r2SCAN, harmonic, at constant volume gives Zr$_{3}$Pt (#223) a harmonic heat capacity C$_{V}$ at 298 K (r2SCAN) of 96.4 J/(mol K). r2SCAN, harmonic, at constant volume gives ScGaN$_{2}$ (#33) a harmonic heat capacity C$_{V}$ at 298 K (r2SCAN) of 72.8 J/(mol K). r2SCAN, harmonic, at constant volume predicts that gamma-CuI (F-43m) has a harmonic heat capacity C$_{V}$ at 298 K (r2SCAN) of 48.8 J/(mol K). As measured, it has a heat capacity of 54 J/(mol K) (298 K). r2SCAN+rVV10, harmonic, at constant volume predicts that CdAu$_{2}$SnSeS$_{3}$ (#8) has a harmonic heat capacity C$_{V}$ at 298 K (r2SCAN) of 186.4 J/(mol K). r2SCAN, harmonic, at constant volume predicts that Hf$_{5}$CuSn$_{3}$ (#193) has a harmonic heat capacity C$_{V}$ at 298 K (r2SCAN) of 216.9 J/(mol K). r2SCAN, harmonic, at constant volume predicts that antifluorite magnesium germanide (Mg2Ge) (#225) has a harmonic heat capacity C$_{V}$ at 298 K (r2SCAN) of 69.0 J/(mol K). Experimentally, Mg2Ge (Fm-3m) has a heat capacity of 16.62 cal/(mol K) (298 K). r2SCAN, harmonic, at constant volume gives RaHfO$_{3}$ (#221) a harmonic heat capacity C$_{V}$ at 298 K (r2SCAN) of 104.5 J/(mol K). r2SCAN, harmonic, at constant volume predicts that Ca$_{2}$Zn$_{7}$Ga (#115) has a harmonic heat capacity C$_{V}$ at 298 K (r2SCAN) of 240 J/(mol K). r2SCAN, harmonic, at constant volume predicts that Sc6SiSe5 (C2/m) has a harmonic heat capacity C$_{V}$ at 298 K (r2SCAN) of 278 J/(mol K). r2SCAN, harmonic, at constant volume gives Y$_{5}$Ge$_{3}$ (#193) a harmonic heat capacity C$_{V}$ at 298 K (r2SCAN) of 192.0 J/(mol K). r2SCAN, harmonic, at constant volume gives BaNi$_{3}$P$_{7}$ (#44) (element: Ba) a harmonic heat capacity C$_{V}$ at 298 K (r2SCAN) of 243 J/(mol K). r2SCAN, harmonic, at constant volume predicts that Mg$_{7}$Ag$_{2}$ (#164) has a harmonic heat capacity C$_{V}$ at 298 K (r2SCAN) of 210.6 J/(mol K). r2SCAN+rVV10, harmonic, at constant volume predicts that Bi$_{2}$OSe$_{2}$ (#129) has a harmonic heat capacity C$_{V}$ at 298 K (r2SCAN) of 117.5 J/(mol K). r2SCAN, harmonic, at constant volume predicts that Sr$_{23}$Ca$_{8}$YO$_{32}$ (#123) has a harmonic heat capacity C$_{V}$ at 298 K (r2SCAN) of 1414 J/(mol K). r2SCAN, harmonic, at constant volume predicts that CaO$_{2}$ (calcium peroxide) (#15) has a harmonic heat capacity C$_{V}$ at 298 K (r2SCAN) of 59.7 J/(mol K). r2SCAN, harmonic, at constant volume predicts that Sc8As4S3 (C2/m) has a harmonic heat capacity C$_{V}$ at 298 K (r2SCAN) of 344 J/(mol K).